Calculated properties

r2SCAN+rVV10 gives Ge₂Ga₂Te₅ (P3̄m1) a volume of the conventional unit cell of 241.9 Å³ and a number of formula units Z of 1. MACE-MPA-0+D3(BJ) (machine-learned potential) predicts that ZnVCaF₆ (P312) has a unit cell volume (9 atoms) of 122.2 Å³. PBEsol gives Pb₃Co₁₁Si₂ (P4/mmm) a unit-cell volume (16 atoms) of 200.4 Å³ and a volume per atom of 12.52 Å³. HSE06 predicts that Mg3ZnS4 (R-3m) has a unit cell volume (hexagonal axes) of 412.1 Å³ and a number of formula units Z of 3.